First-principles data

Compound  Space group  Functional  Distance between the nearest magnesium and rhodium atoms [Å]  Distance between the nearest magnesium and palladium atoms [Å]
Mg4Rh3Pd  I4/mmm  r²SCAN  2.67  2.70